BaPaBr6 (space group C2/m) / r2SCAN+rVV10 / mean energy of the filled bromine 4p states measured from the valence band edge: -3.37 eV
Lu3O (space group P6_3/mcm) / r²SCAN / lowest zone-centre optic mode frequency (negative when imaginary): 84.79 cm⁻¹
MoTlOCl4 (space group C2), +1.5% biaxial strain in the (100) plane, other dimensions held / r2SCAN+rVV10 / lowest zone-centre optic mode frequency (negative when imaginary): 30.68 cm⁻¹
BaCaBi2O4I2 (space group Amm2), +3% biaxial strain in the (001) plane, other dimensions held / r²SCAN / lowest zone-centre optic mode frequency (negative when imaginary): 36.08 cm⁻¹ / one-third of the trace of the high-frequency dielectric tensor: 4.429 / orientationally averaged refractive index in the long-wavelength limit: 2.105
C6H9ClN2O2 (space group C2/c) / r2SCAN+rVV10 / average C Bader charge: 0.40 e / average H Bader charge: 0.23 e / average O Bader charge: -1.02 e / average N Bader charge: -0.87 e / average Cl Bader charge: -0.73 e
Tl2ZnFeF6 (space group Immm) / r2SCAN+U shifted to the HSE06 gap / n∞: 1.83 / high-frequency dielectric constant ε∞: 3.34 / n(589 nm): 1.87 / optical birefringence (λ → ∞): 0.007 / birefringence Δn at 589 nm: 0.007 / Abbe coefficient: 32
Ba3La2PuTe6 (space group C2/m) / r2SCAN+rVV10 / occupation n_5p per Ba atom: 6.0 / Ba 5p-band center vs. EF (occupied states): -14.58 eV / occupation n_5d per La atom: 2.1 / occupation n_4f per La atom: 0.2 / La 4f-band center vs. EF (occupied states): -2.52 eV / occupation n_6d per Pu atom: 2.0
HfNiSi (space group P4/nmm) / PBEsol / D(E) averaged from about 0.2 eV below to about 0.2 eV above EF: 0.507 states/eV per atom / Hill-averaged shear modulus GH: 101.8 GPa / Hill-averaged Young's modulus: 256.5 GPa / elastic modulus C11: 280.0 GPa / elastic modulus C12: 106.2 GPa / elastic modulus C13: 124.5 GPa
Ra2Ge (space group Pnma) / Boltzmann equation in r2SCAN / fraction of the phonon thermal conductivity carried by interband tunneling at 300 K (r2SCAN BTE): 13.04 % / mean phonon Γ/ω (r2SCAN, 300 K): 3.1 %
garnet-type Na3Li3Sc2F12 / r²SCAN / mean force-constant self-term for Na: 41 N/m / mean force-constant self-term for Li: 91 N/m / mean force-constant self-term for Sc: 344 N/m / mean force-constant self-term for F: 105 N/m
TbYGeBr2 (space group P3m1) / HSE06 (remark: 4f levels left out) / calculated band gap: 0.45 eV
Rh2Cu5 (space group C2/c) / r²SCAN / free-carrier plasma energy without interband screening: 3.03 eV / lowest of the three principal unscreened plasma energies: 2.60 eV / plasmonic FOM (−Re ε/Im ε) at 633 nm: 0.42 / fraction of incident sunlight absorbed by an opaque specimen: 33 % / T_lum (film thickness 10 nm): 18 % / hyperbolic window width: 0.00 eV
Bi2WO6 (space group Aea2), -1.5% uniaxial strain along [010] / PBEsol / lowest zone-centre optic mode frequency (negative when imaginary): -40.67 cm⁻¹ / one-third of the trace of the high-frequency dielectric tensor: 6.379 / orientationally averaged refractive index in the long-wavelength limit: 2.526
Th2Re2Si2C (space group C2/m) / r²SCAN / stiffness matrix element C44: 70.4 GPa / stiffness matrix element C55: 76.2 GPa / stiffness matrix element C66: 105 GPa / stiffness matrix element C15: -32.0 GPa / stiffness matrix element C25: -14.1 GPa / stiffness matrix element C35: 28.3 GPa
film of rhombohedral Bi2Te3(0001) on trigonal MgAl2C2(0001) / r2SCAN+rVV10 / interface separation energy: 0.42 J/m² / shortest film–substrate distance: 3.00 Å
Ba2SrY3Ag3Al3 (space group Imm2) / HSE06 / cell volume per atom: 28.5 Å^3/atom
Zr3Co2Ru (space group P4/mmm) / r²SCAN / average Zr Bader charge: 1.41 e / average Co Bader charge: -1.30 e / average Ru Bader charge: -1.63 e
WMo14Al (space group P4/mmm) / r²SCAN / electronic density of states at the Fermi level N(EF): 0.48 per eV per atom
Ti2V2Ru (space group I4/mmm) / r²SCAN / electric field gradient Vzz at Ti: 0.58 ×10²¹ V/m² / (Vxx − Vyy)/Vzz at the Ti site: 0.43 / size of the Ti NMR quadrupolar coupling CQ: 3.49 MHz / highest-frequency Ti NQR line: 0.734 MHz / electric field gradient Vzz at V: 1.89 ×10²¹ V/m² / (Vxx − Vyy)/Vzz at the V site: 0.60
LaFe2SiP (space group I4mm) / HSE06 / lowest zone-centre optic mode frequency (negative when imaginary): 148.5 cm⁻¹
ZnGaAl (space group I4mm) / r²SCAN / hyperbolic window width: 0.00 eV / average imaginary part of the interband relative permittivity (800–2500 nm): 52
NbZrTa2N4 (space group Pmm2) / HSE06 (remark: doubtful: it includes the strain energy of another functional's geometry) / heat of formation: -1.35 eV/atom
PTeO5 (space group Pnma) / r²SCAN / average P Bader charge: 3.88 e / average Te Bader charge: 3.05 e / average O Bader charge: -1.39 e
D03 Ta3W, (110)-oriented surface, Ta3W termination above Ta3W / r²SCAN / scalar surface stress ½ Tr f (positive if tensile): 3.4 N/m